* Pb2Ge3Si7 [Cm]: DFT-LDA cell volume V (24 atoms) 534.5 Å³
* BaCaSn2O6 (barium calcium tin oxide) [P4/mmm, #123]: r²SCAN cell volume V (10 atoms) 135.7 Å³
* Hf4SnAsN2 [P-6m2]: r²SCAN cell volume V 127.8 Å³, number of formula units Z 1, volume per atom 15.98 Å³
* Ge5S2Se4Sn [C2/m, #12]: r²SCAN cell volume V 557.3 Å³, number of formula units Z 2
* BaLaNaO6W [F-43m, #216]: MACE-MPA-0 (machine-learned potential) cell volume V 645.3 Å³, number of formula units Z 4, volume per atom 16.13 Å³
* BaCuSi2O6 [I4/mmm]: HSE cell volume V (40 atoms) 560.0 Å³, volume per atom 14.00 Å³
* Y2Si(AsF6)4F6 [C2/m]: r²SCAN cell volume V 976.8 Å³, number of formula units Z 2, volume per atom 13.20 Å³
* Sr2ZnCuO4 (strontium zinc copper oxide) [Amm2, #38]: SevenNet-0 (machine-learned potential) cell volume V (Z = 2) 225.0 Å³
* hexagonal diamond Si [P63/mmc]: rVV10 cell volume V 82.49 Å³, number of atoms in the cell 4, volume per atom 20.62 Å³
* PaVO5 (protactinium vanadium oxide) [Pbcm, #57]: GGA-PBEsol cell volume V (28 atoms) 372.1 Å³, volume per atom 13.29 Å³
* NbAsS [Immm]: HSE cell volume V 206.1 Å³, number of atoms in the cell 12
* Ca8Ni15O40P [Pm, #6]: r2SCAN+U cell volume V 828.8 Å³, number of formula units Z 1
* Os5Ru4As6 (osmium ruthenium arsenide) [R3, #146]: r²SCAN cell volume V (hexagonal axes) 691.9 Å³, number of atoms in the cell 45, volume per atom 15.38 Å³
* BaAg2SnSe4 (barium silver tin selenide) [I222, #23]: PET-OMat-S (machine-learned potential) cell volume V 472.3 Å³, number of formula units Z 2
* Sr-Ga-Al compound Sr4Ga3Al [Pmm2, #25]: r²SCAN cell volume V (8 atoms) 254.6 Å³, volume per atom 31.83 Å³
* Ta3Nb3Cd3Ag [Amm2]: r2SCAN+SOC cell volume V 374.5 Å³, number of atoms in the cell 20